CoMn2Ti3P6O24 [R3] was studied in r2SCAN+U, where its formation energy equals -2.6 eV atom⁻¹.
SnGe3SSe3 [Cm] was studied in BLYP (remark: doubtful: it includes the strain energy of another functional's geometry), where its formation energy equals -0.2 eV atom⁻¹.
Within r²SCAN, MgSrBaTeO6 [F-43m] is found to have a formation energy of -2.5 eV atom⁻¹.
Within r²SCAN, the La-Ga-Al compound La12Ga5Al [Immm] is found to have a formation energy of -0.4 eV atom⁻¹.
TaPt2S3Se3 [P3m1] was studied in rMS-RPBEl (remark: doubtful: it includes the strain energy of another functional's geometry), where its formation energy equals -0.4 eV atom⁻¹.
Within r2SCAN+rVV10, C7H5Cl6OSb [P21/m] is found to have a formation energy of -0.4 eV atom⁻¹.
the Rb-K-Zn-Sn compound RbK3Zn2Sn2 [Pm] was studied in r²SCAN, where its formation energy equals -0.2 eV atom⁻¹.
Hf3Mn2GaN [Fd-3m] was studied in GGA-PBEsol, where its formation energy equals -0.7 eV atom⁻¹.
Within r2SCAN-L, the gold tantalum niobium antimonide AuTaNbSb3 [I212121] (remark: doubtful: it includes the strain energy of another functional's geometry) is found to have a formation energy of -0.1 eV atom⁻¹.
the yttrium scandium phosphide Y2ScP2 [P4/mbm] was studied in r²SCAN, where its formation energy equals -1.4 eV atom⁻¹.
K4I3Cl [Cmmm] was studied in r2SCAN+rVV10, where its formation energy equals -1.8 eV atom⁻¹.
Within r²SCAN, the La-Rh compound La5Rh2 [C2/c] is found to have a formation energy of -0.5 eV atom⁻¹.